Calculated properties

KTmSnCl6 (space group P312, no. 149) by r²SCAN+rVV10 (remark: 4f levels left out) -> E above hull 35 meV/atom, density ρ 3.22 g cm⁻³, spin-orbit-corrected formation energy per atom -2.107 eV/atom
La2Ni4PdGa3 (space group P-4m2, no. 115) by r²SCAN -> compression modulus 110 GPa
Ca2La2Pd3 (space group R-3m, no. 166) by r²SCAN -> volume-specific absorption cross-section σ_abs/V of a small sphere in H₂O (400–700 nm) 28 μm²/μm³, volume-specific absorption cross-section σ_abs/V of a small sphere in H₂O (700–1350 nm) 7.4 μm²/μm³
Mn3TiO6 (space group P1, no. 1) by r²SCAN+U -> C45 -19.1 GPa, C46 -16.3 GPa, C56 -4.6 GPa
SrBi5O9 (space group P1) by HSE -> calculated E_g (direct) 1.60 eV
ordered HgTe0.5Se0.25S0.25 (space group I-42m, no. 121) by r²SCAN+rVV10 -> average Hg Bader charge 0.34 e, average Te Bader charge -0.15 e, average Se Bader charge -0.45 e, average S Bader charge -0.59 e
Mn3BrCl7 (space group P3m1, no. 156) by HSE -> largest magnitude of the magnetisation integrated over one Mn-centred atomic sphere 4.08 μB, largest magnitude of the magnetisation integrated over one Cl-centred atomic sphere 0.12 μB, largest magnitude of the magnetisation integrated over one Br-centred atomic sphere 0.11 μB
Fr2KTaPo4 (space group I-42m) by r²SCAN+rVV10 -> main component V_zz of the EFG tensor at Fr -20.5 ×10²¹ V/m², quadrupole asymmetry parameter for francium 0.65, main component V_zz of the EFG tensor at K -2.10 ×10²¹ V/m², quadrupole asymmetry parameter for potassium 0.00, absolute value of eQV_zz/h at the potassium nucleus 3.06 MHz, maximum potassium nuclear quadrupole resonance (NQR) frequency 1.53 MHz
In2Ga6As2Bi3Sb3 (space group C2, no. 5) by r²SCAN -> cell volume per atom 29.9 A^3/atom
Li5MnBr8 (space group Cmmm, no. 65) by r²SCAN+U -> c-axis electron effective mass 1.6 m_0, electron effective mass along the a axis 26 m_0
copper(100) (Fm-3m)/calcium dialuminate (100) (C2/c) interface by r²SCAN+rVV10 with HSE06 band edges (remark: this method failed a lab check: a barrier's change between two metals on one substrate) -> Φ_Bn 2.05 eV, Φ_Bp 3.83 eV
VTaCB (space group P-6m2, no. 187) by PBEsol+DMFT -> long-time d-shell moment in the paramagnet (maximum over sites) 0.131 μB, maximum instantaneous local moment of a d shell 1.751 μB, quasiparticle mass enhancement 1.188